r²SCAN+rVV10 run on C₆H₅OF [P2₁] finished: zz component of the O electric-field-gradient tensor in its principal axis system = 14.8 ×10²¹ V/m², quadrupole asymmetry parameter for oxygen = 0.91, magnitude of C_Q(O) = 9.19 MHz, position of the highest-frequency peak in the oxygen NQR spectrum = 2.47 MHz, zz component of the F electric-field-gradient tensor in its principal axis system = 27.3 ×10²¹ V/m², quadrupole asymmetry parameter for fluorine = 0.16
r²SCAN+rVV10 run on Cs₃Ca₂PaS₆ [C2/m] finished: zz component of the Ca electric-field-gradient tensor in its principal axis system = 1.06 ×10²¹ V/m², quadrupole asymmetry parameter for calcium = 0.21, magnitude of C_Q(Ca) = 1.05 MHz, position of the highest-frequency peak in the calcium NQR spectrum = 0.223 MHz, zz component of the Pa electric-field-gradient tensor in its principal axis system = 10.5 ×10²¹ V/m², quadrupole asymmetry parameter for protactinium = 0.17
r²SCAN+rVV10 run on Ba₂BiPaS₆ [C2/m] finished: zz component of the Ba electric-field-gradient tensor in its principal axis system = -6.44 ×10²¹ V/m², quadrupole asymmetry parameter for barium = 0.62, magnitude of C_Q(Ba) = 36.8 MHz, position of the highest-frequency peak in the barium NQR spectrum = 19.5 MHz, zz component of the Bi electric-field-gradient tensor in its principal axis system = -2.09 ×10²¹ V/m², quadrupole asymmetry parameter for bismuth = 0.45
r²SCAN+rVV10 run on Ba2SrCaSb2O [Immm] finished: zz component of the Sb electric-field-gradient tensor in its principal axis system = -4.16 ×10²¹ V/m², quadrupole asymmetry parameter for antimony = 0.55, magnitude of C_Q(Sb) = 54.6 MHz, position of the highest-frequency peak in the antimony NQR spectrum = 15.6 MHz, zz component of the O electric-field-gradient tensor in its principal axis system = -2.50 ×10²¹ V/m², quadrupole asymmetry parameter for oxygen = 0.23
r²SCAN+rVV10 run on Rb4H3Cl [Cmmm] finished: zz component of the Cl electric-field-gradient tensor in its principal axis system = 0.36 ×10²¹ V/m², quadrupole asymmetry parameter for chlorine = 0.93, magnitude of C_Q(Cl) = 0.705 MHz, position of the highest-frequency peak in the chlorine NQR spectrum = 0.400 MHz
r2SCAN meta-GGA run on MgZr₄In [Cmmm] finished: zz component of the Mg electric-field-gradient tensor in its principal axis system = -1.79 ×10²¹ V/m², quadrupole asymmetry parameter for magnesium = 0.04, magnitude of C_Q(Mg) = 8.59 MHz, position of the highest-frequency peak in the magnesium NQR spectrum = 2.58 MHz, zz component of the In electric-field-gradient tensor in its principal axis system = -9.44 ×10²¹ V/m², quadrupole asymmetry parameter for indium = 0.02
r²SCAN+rVV10 run on C14H14ClNO4 [P-1] finished: zz component of the N electric-field-gradient tensor in its principal axis system = -9.38 ×10²¹ V/m², quadrupole asymmetry parameter for nitrogen = 0.06, magnitude of C_Q(N) = 4.64 MHz, position of the highest-frequency peak in the nitrogen NQR spectrum = 3.55 MHz, zz component of the Cl electric-field-gradient tensor in its principal axis system = 34.8 ×10²¹ V/m², quadrupole asymmetry parameter for chlorine = 0.23
r2SCAN meta-GGA run on Gd3Mg3CuGa2 [P-62m] finished: zz component of the Ga electric-field-gradient tensor in its principal axis system = -5.37 ×10²¹ V/m², quadrupole asymmetry parameter for gallium = 0.13, magnitude of C_Q(Ga) = 22.2 MHz, position of the highest-frequency peak in the gallium NQR spectrum = 11.1 MHz
r2SCAN meta-GGA run on Na₄Cr₃UO₁₄ [P1̄] finished: zz component of the U electric-field-gradient tensor in its principal axis system = 100 ×10²¹ V/m², quadrupole asymmetry parameter for uranium = 0.11
r²SCAN+U+rVV10 run on CsAgFe₂Br₈ [P3̄] finished: zz component of the Fe electric-field-gradient tensor in its principal axis system = 0.51 ×10²¹ V/m², quadrupole asymmetry parameter for iron = 0.11
r2SCAN meta-GGA run on PbGaTeO₆ [P3̄1c] finished: zz component of the Te electric-field-gradient tensor in its principal axis system = 4.01 ×10²¹ V/m², quadrupole asymmetry parameter for tellurium = 0.00, zz component of the O electric-field-gradient tensor in its principal axis system = -11.3 ×10²¹ V/m², quadrupole asymmetry parameter for oxygen = 0.81, magnitude of C_Q(O) = 6.99 MHz, position of the highest-frequency peak in the oxygen NQR spectrum = 1.91 MHz
r²SCAN+rVV10 run on C20H19NO4S [P1] finished: zz component of the N electric-field-gradient tensor in its principal axis system = -8.03 ×10²¹ V/m², quadrupole asymmetry parameter for nitrogen = 0.07, magnitude of C_Q(N) = 3.97 MHz, position of the highest-frequency peak in the nitrogen NQR spectrum = 3.04 MHz, zz component of the S electric-field-gradient tensor in its principal axis system = -28.1 ×10²¹ V/m², quadrupole asymmetry parameter for sulfur = 0.55
r2SCAN meta-GGA run on Na7O2At3 [I4/mmm] finished: zz component of the O electric-field-gradient tensor in its principal axis system = -0.33 ×10²¹ V/m², quadrupole asymmetry parameter for oxygen = 0.00, magnitude of C_Q(O) = 0.207 MHz, position of the highest-frequency peak in the oxygen NQR spectrum = 0.062 MHz
r2SCAN meta-GGA run on HfTaCo [Fmmm] finished: zz component of the Hf electric-field-gradient tensor in its principal axis system = -25.6 ×10²¹ V/m², quadrupole asymmetry parameter for hafnium = 0.95, magnitude of C_Q(Hf) = 2086 MHz, position of the highest-frequency peak in the hafnium NQR spectrum = 403 MHz, zz component of the Ta electric-field-gradient tensor in its principal axis system = 8.10 ×10²¹ V/m², quadrupole asymmetry parameter for tantalum = 0.29
r2SCAN meta-GGA run on Cs₃(NH₃)₄H₃ [I4̄3d] finished: zz component of the Cs electric-field-gradient tensor in its principal axis system = -0.83 ×10²¹ V/m², quadrupole asymmetry parameter for cesium = 0.00, magnitude of C_Q(Cs) = 0.069 MHz, position of the highest-frequency peak in the cesium NQR spectrum = 0.015 MHz, zz component of the N electric-field-gradient tensor in its principal axis system = -6.94 ×10²¹ V/m², quadrupole asymmetry parameter for nitrogen = 0.00
r2SCAN meta-GGA run on Ba6Mg15In8 [Fm-3m] finished: zz component of the Ba electric-field-gradient tensor in its principal axis system = 8.70 ×10²¹ V/m², quadrupole asymmetry parameter for barium = 0.00, magnitude of C_Q(Ba) = 49.7 MHz, position of the highest-frequency peak in the barium NQR spectrum = 24.8 MHz, zz component of the In electric-field-gradient tensor in its principal axis system = -1.89 ×10²¹ V/m², quadrupole asymmetry parameter for indium = 0.00
r2SCAN meta-GGA run on Sr2Pd4GaAs3 [P-4m2] finished: zz component of the Sr electric-field-gradient tensor in its principal axis system = -1.53 ×10²¹ V/m², quadrupole asymmetry parameter for strontium = 0.60, magnitude of C_Q(Sr) = 11.3 MHz, position of the highest-frequency peak in the strontium NQR spectrum = 1.82 MHz, zz component of the Ga electric-field-gradient tensor in its principal axis system = -5.41 ×10²¹ V/m², quadrupole asymmetry parameter for gallium = 0.00
r2SCAN meta-GGA run on Ag2SeS [Cm] finished: zz component of the Se electric-field-gradient tensor in its principal axis system = -14.2 ×10²¹ V/m², quadrupole asymmetry parameter for selenium = 0.48, zz component of the S electric-field-gradient tensor in its principal axis system = -4.99 ×10²¹ V/m², quadrupole asymmetry parameter for sulfur = 0.47, magnitude of C_Q(S) = 8.38 MHz, position of the highest-frequency peak in the sulfur NQR spectrum = 4.34 MHz
r2SCAN meta-GGA run on HfIr₂Al₃ [Pmc2₁] finished: zz component of the Hf electric-field-gradient tensor in its principal axis system = 11.5 ×10²¹ V/m², magnitude of C_Q(Hf) = 935 MHz, position of the highest-frequency peak in the hafnium NQR spectrum = 192 MHz
r²SCAN+U+rVV10 run on CrVO₂Cl₂ [Pmm2] finished: zz component of the Cr electric-field-gradient tensor in its principal axis system = -4.12 ×10²¹ V/m², quadrupole asymmetry parameter for chromium = 0.13, magnitude of C_Q(Cr) = 14.9 MHz, position of the highest-frequency peak in the chromium NQR spectrum = 7.49 MHz, zz component of the V electric-field-gradient tensor in its principal axis system = -6.55 ×10²¹ V/m², quadrupole asymmetry parameter for vanadium = 0.26
r2SCAN meta-GGA run on RhPd₇Cu₄ [P1̄] finished: zz component of the Rh electric-field-gradient tensor in its principal axis system = 3.59 ×10²¹ V/m², quadrupole asymmetry parameter for rhodium = 0.92
r²SCAN+U run on Cu₄MnCl₆F [F4̄3m] finished: zz component of the Cu electric-field-gradient tensor in its principal axis system = 2.79 ×10²¹ V/m², quadrupole asymmetry parameter for copper = 0.00, magnitude of C_Q(Cu) = 14.8 MHz, position of the highest-frequency peak in the copper NQR spectrum = 7.41 MHz, zz component of the Mn electric-field-gradient tensor in its principal axis system = 0.00 ×10²¹ V/m², zz component of the Cl electric-field-gradient tensor in its principal axis system = -12.7 ×10²¹ V/m²
r²SCAN+rVV10 run on MgSc₅Se₈ [F4̄3m] finished: zz component of the Mg electric-field-gradient tensor in its principal axis system = 0.00 ×10²¹ V/m²
r2SCAN meta-GGA run on Ca8RhSn2 [C2/m] finished: zz component of the Rh electric-field-gradient tensor in its principal axis system = 2.42 ×10²¹ V/m², quadrupole asymmetry parameter for rhodium = 0.32, zz component of the Sn electric-field-gradient tensor in its principal axis system = 5.42 ×10²¹ V/m², quadrupole asymmetry parameter for tin = 0.97
r²SCAN+rVV10 run on Ca₂In₃PaTe₆ [C2/m] finished: zz component of the Ca electric-field-gradient tensor in its principal axis system = -0.24 ×10²¹ V/m², quadrupole asymmetry parameter for calcium = 0.33, magnitude of C_Q(Ca) = 0.241 MHz, position of the highest-frequency peak in the calcium NQR spectrum = 0.051 MHz
r2SCAN meta-GGA run on NZP-type BaZr₄(PO₄)₆ finished: zz component of the Ba electric-field-gradient tensor in its principal axis system = -21.9 ×10²¹ V/m², quadrupole asymmetry parameter for barium = 0.00, magnitude of C_Q(Ba) = 125 MHz, position of the highest-frequency peak in the barium NQR spectrum = 62.6 MHz, zz component of the P electric-field-gradient tensor in its principal axis system = 0.75 ×10²¹ V/m², quadrupole asymmetry parameter for phosphorus = 0.56
r²SCAN+rVV10 run on GaPSe₃S [P1] finished: zz component of the Ga electric-field-gradient tensor in its principal axis system = 2.54 ×10²¹ V/m², quadrupole asymmetry parameter for gallium = 0.39, magnitude of C_Q(Ga) = 10.5 MHz, position of the highest-frequency peak in the gallium NQR spectrum = 5.39 MHz, zz component of the P electric-field-gradient tensor in its principal axis system = 0.29 ×10²¹ V/m², quadrupole asymmetry parameter for phosphorus = 0.83
r²SCAN+rVV10 run on La3Ag3Sb4 [I-43d] finished: zz component of the La electric-field-gradient tensor in its principal axis system = 3.03 ×10²¹ V/m², quadrupole asymmetry parameter for lanthanum = 0.00, magnitude of C_Q(La) = 15.1 MHz, position of the highest-frequency peak in the lanthanum NQR spectrum = 3.23 MHz, zz component of the Ag electric-field-gradient tensor in its principal axis system = -2.58 ×10²¹ V/m², quadrupole asymmetry parameter for silver = 0.00
r2SCAN meta-GGA run on Sc₂Ni₃Si₅ [Ibam] finished: zz component of the Sc electric-field-gradient tensor in its principal axis system = 1.69 ×10²¹ V/m², quadrupole asymmetry parameter for scandium = 0.96, magnitude of C_Q(Sc) = 9.00 MHz, position of the highest-frequency peak in the scandium NQR spectrum = 1.74 MHz
r²SCAN+rVV10 run on La3MnS6 [Cmc21] finished: zz component of the Mn electric-field-gradient tensor in its principal axis system = -7.27 ×10²¹ V/m², quadrupole asymmetry parameter for manganese = 0.64, magnitude of C_Q(Mn) = 58.0 MHz, position of the highest-frequency peak in the manganese NQR spectrum = 16.3 MHz
r²SCAN+rVV10 run on La₉Sb₁₆Br₃ [P6₃/m] finished: zz component of the Br electric-field-gradient tensor in its principal axis system = -7.43 ×10²¹ V/m², quadrupole asymmetry parameter for bromine = 0.63, magnitude of C_Q(Br) = 55.4 MHz, position of the highest-frequency peak in the bromine NQR spectrum = 29.5 MHz
r²SCAN+rVV10 run on C12H16CaCl2N4O4 [C2/c] finished: zz component of the Ca electric-field-gradient tensor in its principal axis system = -2.43 ×10²¹ V/m², quadrupole asymmetry parameter for calcium = 0.04, magnitude of C_Q(Ca) = 2.40 MHz, position of the highest-frequency peak in the calcium NQR spectrum = 0.514 MHz, zz component of the Cl electric-field-gradient tensor in its principal axis system = -2.17 ×10²¹ V/m², quadrupole asymmetry parameter for chlorine = 0.65